According to PET-MAD-S 1.6 (machine-learned potential), the (010) surface of HfMoSb4 in Cm (9.0 Å film) has an E<sub>surf</sub> of 1.26 J/m^2.

According to LDA, the (110) facet of orthorhombic Ge<sub>3</sub>C<sub>2</sub> in Imm2 (11.4 Å thick film) (remark: doubtful: it includes the strain energy of another functional's geometry) has an E<sub>surf</sub> of 2.01 J/m^2.

According to r2SCAN, the (11-22) facet of trigonal CaSiTeO<sub>6</sub> in P312 has an E<sub>surf</sub> of 1.19 J/m^2.

According to r2SCAN, the (010) facet of monoclinic HB<sub>3</sub>O<sub>5</sub> in P2<sub>1</sub> (remark: may be polar) has an E<sub>surf</sub> of 0.66 J/m^2.

At the PET-OMat-S (machine-learned potential) level, the (100) facet of tetragonal CeRuSi<sub>3</sub> in I4mm (6.2 Å thick film) shows an E<sub>surf</sub> of 1.33 J/m^2.

According to r2SCAN, the (120) surface of MgGa2SiN4 in Pmn21 has an E<sub>surf</sub> of 1.94 J/m^2.

According to HSE06, the (010) facet of monoclinic CuInGa<sub>3</sub> in P2<sub>1</sub>/m (7.8 Å thick film) (remark: doubtful: it includes the strain energy of another functional's geometry) has an E<sub>surf</sub> of 0.67 J/m^2.

At the r2SCAN+rVV10 level, the (021) surface of K2CdO2 in Pbcn shows an E<sub>surf</sub> of 0.62 J/m^2.

At the r2SCAN level, the (001) facet of orthorhombic MgSe<sub>2</sub>O<sub>5</sub> in Pbcn (Se-terminated, with O beneath) shows an E<sub>surf</sub> of 0.31 J/m^2.

At the r2SCAN+U level, the (001) facet of monoclinic MnP<sub>4</sub>O<sub>11</sub> in P2<sub>1</sub>/c shows an E<sub>surf</sub> of 0.64 J/m^2.

According to r2SCAN, the (31-1) surface of Ba2YAg5S6 in C2/m has an E<sub>surf</sub> of 0.44 J/m^2.

According to r2SCAN, the (01-12) facet of rhombohedral ScPo in R-3m has an E<sub>surf</sub> of 0.48 J/m^2.

At the r2SCAN+U level, the (101) facet of tetragonal Mn<sub>3</sub>Ta<sub>2</sub>O<sub>8</sub> in I4<sub>1</sub>/a shows an E<sub>surf</sub> of 1.19 J/m^2.

At the r2SCAN+rVV10 level, the (11-23) facet of hexagonal KZnAs in P6<sub>3</sub>/mmc shows an E<sub>surf</sub> of 0.62 J/m^2.

According to r2SCAN, the (11-20) facet of hexagonal YScCSe in P6<sub>3</sub>mc (5.4 Å thick film) has an E<sub>surf</sub> of 1.52 J/m^2.

At the r2SCAN+rVV10 level, the (0001) surface of KBaCu2Sb2 in P-3m1 shows an E<sub>surf</sub> of 0.53 J/m^2.